Computed values

formula; space group; method; result
tetragonal PbSrTi2O6; P4mm, tetragonal; MACE-MPA-0 (machine-learned potential); "volume of the unit cell 126.2 Å³; number of atoms in the cell 10"
orthorhombic Ag4Cl2IBr; Ama2, orthorhombic; GGA-PBEsol; "volume of the conventional unit cell 903.2 Å³; number of formula units Z 4"